Calculated properties

Formula  Method  Remark  RI at 1550 nm
amorphous Ge35Te52S13  r2SCAN with HSE06's shift  a learned potential made the glass  3.904
amorphous Sb49As5Se30Te16  r2SCAN with HSE06's shift  a learned potential made the glass  4.541